GdAuS2 (space group R-3m) was studied in r2SCAN+rVV10, where its net magnetic moment equals 0.00 μB/atom. Within r2SCAN, V2Ir3Zn (space group P4/mmm) is found to have a net magnetic moment of 0.00 μB/atom.